Task: estimate the r²SCAN result for tetragonal Pt3CaP (No. 99).
Answer: calculated electronic band gap 0.00 eV
As measured, Pt3CaP (antiperovskite-based tetragonal, P4/nmm) has a band gap of 0 eV (a metal, no gap).

Q: What does HSE give for Tl2HgZrCl6 (R3)?
A: The calculated electronic band gap is 3.73 eV.

Q: What does r²SCAN give for CaYAuSn (F-43m)?
A: The calculated electronic band gap is 0.00 eV.

Q: What does HSE give for tetragonal Ti2ZrN3 (No. 139) (-2.25% strain applied along the [110] axis)?
A: The calculated electronic band gap is 0.00 eV.

Task: estimate the r²SCAN result for tetragonal Au4Ta (No. 139).
Answer: calculated electronic band gap 0.00 eV

Q: What does r²SCAN-L give for tetragonal CdCaGe (No. 129) (lattice fixed to that of CaMgGe)?
A: The calculated electronic band gap is 0.00 eV.

Task: estimate the HSE result for a randomly mixed alloy of SrxCa1−xWO4 (x = 0.65) (No. 88).
Answer: calculated electronic band gap 5.93 eV

Task: estimate the HSE result for 3C-SiC.
Answer: calculated electronic band gap 2.23 eV
Experiment gives it a band gap of 2.2 eV (3C, bulk).

Q: What does HSE give for CuCrSnS4 (Imma)?
A: The calculated electronic band gap is 1.27 eV.
Experiment gives CuCrSnS4 (cubic, Fd-3m) a band gap of 0.9 eV.

Q: What does HSE give for monoclinic AuSi4Sb2 (No. 12) (biaxial ε_∥ = -1%, (001) plane)?
A: The calculated electronic band gap is 0.00 eV.

Task: estimate the HSE result for monoclinic CuAgRbF6 (No. 5).
Answer: calculated electronic band gap 2.54 eV

Q: What does HSE06@PBE give for orthorhombic SiSe2 (biaxial ε_∥ = +3%, (001) plane)?
A: The calculated electronic band gap is 2.80 eV.
In the lab, unstrained SiSe2 (phase not stated) shows a band gap of 2.4 eV.

Task: estimate the r²SCAN result for rhombohedral CsBrF6 (No. 166) (lattice fixed to that of CsClF6).
Answer: calculated electronic band gap 4.05 eV

Q: What does r²SCAN give for monoclinic Mg4SiS6 (No. 9)?
A: The calculated electronic band gap is 3.32 eV.

Task: estimate the PBE0+SOC result for monoclinic Al2InAs2Sb (No. 8).
Answer: calculated electronic band gap 1.29 eV

Task: estimate the HSE result for rhombohedral CaZrB2O6 (No. 148).
Answer: calculated electronic band gap 6.34 eV